Simulation summary

monoclinic Pd8Ge2Se in No. 12 by DFT (r2SCAN) → σ_abs/V for a small spherical nanoparticle in water at λ = 400–700 nm 18 μm²/μm³, σ_abs/V for a small spherical nanoparticle in water at λ = 700–1350 nm 5.9 μm²/μm³
tetragonal Mg3AgAu12 in No. 123 by DFT (r2SCAN) → σ_abs/V for a small spherical nanoparticle in water at λ = 400–700 nm 27 μm²/μm³, σ_abs/V for a small spherical nanoparticle in water at λ = 700–1350 nm 1.3 μm²/μm³
monoclinic Y2Ir2Cu in No. 15 by DFT (r2SCAN) → σ_abs/V for a small spherical nanoparticle in water at λ = 400–700 nm 14 μm²/μm³, σ_abs/V for a small spherical nanoparticle in water at λ = 700–1350 nm 5.1 μm²/μm³
orthorhombic TiNiRhCu in No. 47 by DFT (r2SCAN) → σ_abs/V for a small spherical nanoparticle in water at λ = 400–700 nm 7.5 μm²/μm³, σ_abs/V for a small spherical nanoparticle in water at λ = 700–1350 nm 1.7 μm²/μm³
tetragonal Y2Pd2Ag in No. 127 by DFT (r2SCAN) → σ_abs/V for a small spherical nanoparticle in water at λ = 400–700 nm 24 μm²/μm³, σ_abs/V for a small spherical nanoparticle in water at λ = 700–1350 nm 6.8 μm²/μm³
hexagonal LaPtGe in No. 187 by DFT (r2SCAN) → σ_abs/V for a small spherical nanoparticle in water at λ = 400–700 nm 21 μm²/μm³, σ_abs/V for a small spherical nanoparticle in water at λ = 700–1350 nm 7.0 μm²/μm³
cubic FeZn3 in No. 221 by DFT (r2SCAN) → σ_abs/V for a small spherical nanoparticle in water at λ = 400–700 nm 16 μm²/μm³, σ_abs/V for a small spherical nanoparticle in water at λ = 700–1350 nm 8.8 μm²/μm³
monoclinic Sr5Zn5Ga2 in No. 12 by DFT (r2SCAN) → σ_abs/V for a small spherical nanoparticle in water at λ = 400–700 nm 33 μm²/μm³, σ_abs/V for a small spherical nanoparticle in water at λ = 700–1350 nm 6.1 μm²/μm³